{"formula": "hexagonal La3AgSnS7", "sg": "P63, No. 173", "case": "temp. 300 K", "xc": "r2SCAN", "3rd-order/2nd-order force ratio in percent for thermal displacements with classical statistics": 18, "four-phonon scattering as a percentage of all scattering of heat-carrying phonons": 9, "coherences' conductivity κ_C as a percentage of total lattice thermal conductivity": 11}
{"formula": "tetragonal CsZn4P3", "sg": "P4/mmm, No. 123", "case": "temp. 300 K", "xc": "r2SCAN", "3rd-order/2nd-order force ratio in percent for thermal displacements with classical statistics": 25, "four-phonon scattering as a percentage of all scattering of heat-carrying phonons": 15, "coherences' conductivity κ_C as a percentage of total lattice thermal conductivity": 7}
{"formula": "trigonal PbAs2O6", "sg": "P-31m, No. 162", "case": "temp. 300 K", "xc": "r2SCAN", "3rd-order/2nd-order force ratio in percent for thermal displacements with classical statistics": 11, "four-phonon scattering as a percentage of all scattering of heat-carrying phonons": 8, "coherences' conductivity κ_C as a percentage of total lattice thermal conductivity": 3}
{"formula": "monoclinic YMnTeO6", "sg": "C2/c, No. 15", "case": "temp. 300 K", "xc": "r²SCAN+U", "3rd-order/2nd-order force ratio in percent for thermal displacements with classical statistics": 14, "four-phonon scattering as a percentage of all scattering of heat-carrying phonons": 3, "coherences' conductivity κ_C as a percentage of total lattice thermal conductivity": 5}
{"formula": "marcasite-type ruthenium diarsenide", "sg": "Pnnm, No. 58", "case": "temp. 600 K", "xc": "r2SCAN", "3rd-order/2nd-order force ratio in percent for thermal displacements with classical statistics": 17, "four-phonon scattering as a percentage of all scattering of heat-carrying phonons": 11, "coherences' conductivity κ_C as a percentage of total lattice thermal conductivity": 1}
{"formula": "Mn2GeO4", "sg": "Pbam", "case": "at 300 K", "xc": "r²SCAN+U", "3rd-order/2nd-order force ratio in percent for thermal displacements with classical statistics": 14, "four-phonon scattering as a percentage of all scattering of heat-carrying phonons": 5, "coherences' conductivity κ_C as a percentage of total lattice thermal conductivity": 6}
{"formula": "monoclinic CoFeGe2O6", "sg": "C2/c, No. 15", "case": "temp. 600 K", "xc": "r²SCAN+U", "3rd-order/2nd-order force ratio in percent for thermal displacements with classical statistics": 22, "four-phonon scattering as a percentage of all scattering of heat-carrying phonons": 9, "coherences' conductivity κ_C as a percentage of total lattice thermal conductivity": 16}
{"formula": "orthorhombic Mg3MnN4", "sg": "Pmn21, No. 31", "case": "temp. 300 K", "xc": "r2SCAN", "3rd-order/2nd-order force ratio in percent for thermal displacements with classical statistics": 16, "four-phonon scattering as a percentage of all scattering of heat-carrying phonons": 4, "coherences' conductivity κ_C as a percentage of total lattice thermal conductivity": 2}
{"formula": "tetragonal Al2SiTe", "sg": "I-42d, No. 122", "case": "temp. 600 K", "xc": "r²SCAN+rVV10", "3rd-order/2nd-order force ratio in percent for thermal displacements with classical statistics": 25, "four-phonon scattering as a percentage of all scattering of heat-carrying phonons": 16, "coherences' conductivity κ_C as a percentage of total lattice thermal conductivity": 2}
{"formula": "tetragonal praseodymium oxytelluride", "sg": "I4/mmm, No. 139", "case": "temp. 600 K", "xc": "r2SCAN", "3rd-order/2nd-order force ratio in percent for thermal displacements with classical statistics": 22, "four-phonon scattering as a percentage of all scattering of heat-carrying phonons": 22, "coherences' conductivity κ_C as a percentage of total lattice thermal conductivity": 4}
{"formula": "alpha-Si3N4", "sg": "P31c", "case": "at 600 K", "xc": "r2SCAN", "3rd-order/2nd-order force ratio in percent for thermal displacements with classical statistics": 15, "four-phonon scattering as a percentage of all scattering of heat-carrying phonons": 4, "coherences' conductivity κ_C as a percentage of total lattice thermal conductivity": 2}
{"formula": "tetragonal KNaEuTaO5", "sg": "P4/nmm, No. 129", "case": "temp. 300 K", "xc": "r2SCAN", "3rd-order/2nd-order force ratio in percent for thermal displacements with classical statistics": 16, "four-phonon scattering as a percentage of all scattering of heat-carrying phonons": 11, "coherences' conductivity κ_C as a percentage of total lattice thermal conductivity": 10}
{"formula": "triclinic Ga(SO4)F", "sg": "P-1, No. 2", "case": "temp. 600 K", "xc": "r2SCAN", "3rd-order/2nd-order force ratio in percent for thermal displacements with classical statistics": 18, "four-phonon scattering as a percentage of all scattering of heat-carrying phonons": 36, "coherences' conductivity κ_C as a percentage of total lattice thermal conductivity": 23}
{"formula": "rhombohedral MgAl2Se4", "sg": "R-3m, No. 166", "case": "temp. 600 K", "xc": "r²SCAN+rVV10", "3rd-order/2nd-order force ratio in percent for thermal displacements with classical statistics": 26, "four-phonon scattering as a percentage of all scattering of heat-carrying phonons": 17, "coherences' conductivity κ_C as a percentage of total lattice thermal conductivity": 2}
{"formula": "tetragonal CaCuO2", "sg": "P4/mmm, No. 123", "case": "temp. 300 K", "xc": "r2SCAN", "3rd-order/2nd-order force ratio in percent for thermal displacements with classical statistics": 18, "four-phonon scattering as a percentage of all scattering of heat-carrying phonons": 14, "coherences' conductivity κ_C as a percentage of total lattice thermal conductivity": 3}
{"formula": "Ni2PdF8", "sg": "C2/m", "case": "at 600 K", "xc": "r²SCAN+U", "3rd-order/2nd-order force ratio in percent for thermal displacements with classical statistics": 24, "four-phonon scattering as a percentage of all scattering of heat-carrying phonons": 26, "coherences' conductivity κ_C as a percentage of total lattice thermal conductivity": 19}